Simulation summary

| Crystal | Space group | Theory | Remark | Result |
|---|---|---|---|---|
| Mo4AlS8 | F-43m | PBEsol | doubtful: the smearing may have much effect on the result | total spin moment 0.51 μB/formula unit |
| LiYTe2 | I41/amd | r²SCAN+rVV10 | - | total magnetic moment per formula unit 0.00 μ_B |
| Na2CdH4 | Pbam | r2SCAN | - | total magnetic moment 0.00 μB/formula unit |
| BaZnSi | P4/nmm | r2SCAN | - | magnetic moment 0.00 μB/formula unit |
| Co8N | Fm-3m | PBEsol | - | net moment 10.96 μB/formula unit |
| BaHgSnS4 | Ama2 | HSE06 | - | magnetic moment 0.00 μB/formula unit |
| MnCo2ZnF8 | Pm | LDA+U | doubtful: the cell isn't fully relaxed; another spin order may be lower | total magnetic moment 11.00 μB per formula unit |
| CrPt6Mn | P4/mmm | HLE17 | other calculations of this phase find no net moment | magnetic moment 8.81 μB per formula unit |
| Na2BaIn4Bi2Sb2 | R-3m | r²SCAN+rVV10 | - | total spin moment per formula unit 0.00 μB |
| Fe7GaAl4 | P-3m1 | HISS | - | magnetic moment 18.34 μB per formula unit |
| CrGeO4 | I41md | N12 | - | total spin moment per formula unit 2.00 μB |
| CeTe3 | Cmcm | PBE | in its own antiferromagnetic order | net magnetic moment 0.00 μB/formula unit |
| Co7Ni | P63/mmc | r2SCAN | - | net magnetic moment 13.39 μB/formula unit |
| Cu3InAlBi3 | P1 | r²SCAN+rVV10 | - | magnetic moment 0.00 μB per formula unit |
| TaTi3O8 | C222 | PBE | - | magnetic moment 0.45 μB/formula unit |
| CrVO3 | R3c | LDA | other calculations of this phase find no net moment | net magnetic moment 1.0 μB/formula unit |
| La8Co4Ag | C2/m | r2SCAN | - | total magnetic moment 0.38 μB/formula unit |
| Au7Co | Fm-3m | HSE06 | not the ground state | magnetic moment 2.11 μB per formula unit |
| V4MnIr | P3m1 | r2SCAN | - | net magnetic moment 0.11 μB/formula unit |
| TiCl3 | Pnma | PBE | - | net magnetic moment 1.0 μB/formula unit |
| NaRh2NbO6 | R3 | r2SCAN | - | magnetic moment 0.00 μB/formula unit |
| FeSi | P21/c | PBEsol | other calculations of this phase find no net moment | magnetic moment per formula unit 0.75 μB |
| L10 NiFe | P4/mmm | PBE | - | net moment per formula unit 3.23 μB |
| CoFe | R-3m | r²SCAN+rVV10 | - | total magnetic moment 4.82 μB per formula unit |